1. ordered Zr$_{0.5}$Ti$_{0.5}$ [Pmma]: r²SCAN heat of formation 0.1 eV atom⁻¹
2. NpOsPN [P4/nmm]: r²SCAN density of states at the Fermi level with spin-orbit coupling 0.60 per eV per atom
3. BiCoSe [P2$_{1}$3]: r²SCAN energy above the hull (EAH) 115 meV per atom, E$_{coh}$ per atom 3.30 eV atom⁻¹, theoretical density 9.99 g/cm3, heat of formation with spin-orbit effects included -0.094 eV atom⁻¹
4. LiSc$_{3}$I$_{8}$ [R-3m]: r2SCAN+rVV10 Sc–I nearest-neighbor distance 2.92 Å, Li–I nearest-neighbor distance 2.93 Å
5. ordered Sr$_{1.5}$Ca$_{3.5}$Ga$_{2}$ [C2/m]: r²SCAN Ca–Ga nearest-neighbor distance 3.09 Å, Sr–Ga nearest-neighbor distance 3.46 Å
6. LuCuSeS [P3m1]: r²SCAN m$_{e}$* (DOS) 3.8 m₀, CB effective density of states at 300 K 1.9e+20 cm⁻³, CB1–CB2 separation 1.77 eV, hole effective mass m$_{p}$* 0.67 m₀, m$_{dh}$* 1.1 m₀, valence-band effective DOS at 300 K 3e+19 cm⁻³
7. Sr2PtZn [P21/m]: r²SCAN theoretical density 6.315 g/cm3, mean nearest-neighbor separation 2.871 Å, lattice parameter a 6.166 Å, unit-cell edge length b 4.452 Å, c-axis lattice parameter 8.815 Å, ∠(a, c) of the conventional cell 108.7 °
8. Sb$_{2}$Si$_{2}$O$_{7}$ [Fdd2]: G0W0 from r2SCAN (with r2SCAN's spin-orbit coupling added) calculated lowest direct G₀W₀ quasiparticle gap including SOC 7.06 eV, lowest direct bandgap relative to the fundamental bandgap (one-shot GW with spin-orbit interaction) 0.22 eV
9. ordered CdS$_{0.2}$Te$_{0.2}$Se$_{0.6}$ [Cm]: r²SCAN average volume per atom 24 Å³ per atom
10. CsRb$_{5}$Cl$_{2}$Br$_{4}$ [C2/m]: DFT-LDA (remark: doubtful: it includes the strain energy of another functional's geometry) Cs$_{3}$ClBr$_{2}$–Rb$_{3}$ClBr$_{2}$ mixing energy (Immm endmembers as reference) 2.299 meV per atom
11. HfCd [P4/nmm]: GGA-PBEsol (remark: without LO-TO splitting) highest optical phonon frequency at Γ 150 cm⁻¹
12. Pb$_{2}$MgSnCl$_{8}$ [P2/m]: r2SCAN+rVV10 principal component of the electric field gradient at the tin site 4.36 ×10²¹ V/m², η$_{Q}$(Sn) 0.29